DFT results

We ran r2SCAN+rVV10 on amorphous B71N29 (at.%, 2.458 g/cm3) (remark: a learned potential made the glass) and found that its pressure is 1.3 GPa.